First-principles data

Pb2OF2 (P-4m2) / r²SCAN / total magnetic moment per formula unit 0.00 μB
UHg2 (P6/mmm) / HSEsol (remark: other calculations of this phase find no net moment) / total magnetic moment per formula unit 3.29 μB
CdCrO2 (Cmmm) / PBEsol / total magnetic moment per formula unit 0.27 μB
CrOsCo4Al2 (R-3m) / r²SCAN (remark: another spin order may be lower) / total magnetic moment per formula unit 7.99 μB